{"formula": "SrHfP2", "sg": "R-3m", "xc": "r²SCAN", "volume of the unit cell (hexagonal axes) [Å³]": 272.8, "number of formula units Z": 3}
{"formula": "Mg4ZnO5", "sg": "I4/m, no. 87", "xc": "vdW-DF3-opt2", "volume of the unit cell [Å³]": 190.4, "number of atoms in the cell": 20}
{"formula": "CaY5Si6Te18", "sg": "P1", "xc": "r²SCAN+rVV10", "volume of the unit cell (Z = 1) [Å³]": 983.1}
{"formula": "zinc-blende aluminium antimonide", "xc": "r²SCAN", "volume of the unit cell [Å³]": 236.5, "number of atoms in the cell": 8, "volume per atom [Å³]": 29.56}
{"formula": "SnSb2Te3I2", "sg": "R-3m, no. 166", "xc": "r²SCAN+rVV10", "volume of the unit cell (hexagonal axes) [Å³]": 858.5, "number of formula units Z": 3}
{"formula": "NbRh", "sg": "P4/mmm, no. 123", "xc": "rSCAN", "volume of the unit cell [Å³]": 31.30, "number of formula units Z": 1}
{"formula": "face-centered cubic copper", "xc": "PBEsol", "volume of the unit cell (4 atoms) [Å³]": 44.86, "volume per atom [Å³]": 11.21}
{"formula": "rock-salt CdTe", "sg": "Fm-3m", "xc": "LDA", "volume of the unit cell (Z = 4) [Å³]": 212.5}
{"formula": "Ba3Fe10SnO20", "sg": "C2/m, no. 12", "xc": "r²SCAN+U", "volume of the unit cell [Å³]": 962.2, "number of atoms in the cell": 68, "volume per atom [Å³]": 14.15}
{"formula": "ruthenium monoboride", "sg": "I41md, no. 109", "xc": "r²SCAN", "volume of the unit cell (Z = 4) [Å³]": 81.20}
{"formula": "MgGaScSe2Te2", "sg": "C2", "xc": "r²SCAN+rVV10", "volume of the unit cell [Å³]": 425.0, "number of atoms in the cell": 14}
{"formula": "RuZr5N5", "sg": "C2/m", "xc": "PBEsol", "volume of the unit cell [Å³]": 275.1, "number of atoms in the cell": 22}
{"formula": "Sn3CGe2", "sg": "P-4m2, no. 115", "xc": "r²SCAN", "volume of the unit cell (12 atoms) [Å³]": 288.8}
{"formula": "AlIn2Ga3P6", "sg": "Cm", "xc": "PET-MAD-S 1.6 (machine-learned potential)", "volume of the unit cell [Å³]": 531.2, "number of formula units Z": 2}
{"formula": "Ru2Co", "sg": "C2/c, no. 15", "xc": "PBEsol", "volume of the unit cell [Å³]": 147.2, "number of formula units Z": 4}
{"formula": "Mg2YFe2", "sg": "I4/mmm", "xc": "HSE06", "remark": "doubtful", "volume of the unit cell (10 atoms) [Å³]": 213.9}